{"compound": "interface of In0.5Al0.5As0.9375P0.0625 with In0.75Al0.25As0.125P0.875 grown on InP(001)", "method": "HSE06 + spin-orbit coupling", "conduction band offset of In0.75Al0.25As0.125P0.875 with respect to In0.5Al0.5As0.9375P0.0625 [eV]": 0.028, "valence band offset of In0.5Al0.5As0.9375P0.0625 with respect to In0.75Al0.25As0.125P0.875 [eV]": 0.157, "theoretical energy gap of In0.5Al0.5As0.9375P0.0625 [eV]": 1.471, "theoretical energy gap of In0.75Al0.25As0.125P0.875 [eV]": 1.656}
{"compound": "tetragonal Al2SbTe4", "space_group": "P4/nnc, no. 126", "method": "r2SCAN+rVV10", "aluminum 3p occupation number per atom": 1.8, "antimony 5s occupation number per atom": 1.9, "Sb 5s-band center vs. VBM (occupied states) [eV]": -8.48, "antimony 5p occupation number per atom": 2.8, "Sb 5p-band center vs. VBM (occupied states) [eV]": -2.90, "tellurium 5s occupation number per atom": 1.7}
{"compound": "orthorhombic TcRu3(101) surface", "space_group": "Pmma, no. 51", "method": "r²SCAN", "E_vac − EF [eV]": 4.4}
{"compound": "triclinic C10H6CoN6NaO8", "space_group": "P-1, no. 2", "method": "r2SCAN+rVV10", "net magnetization [μB/atom]": 0.0}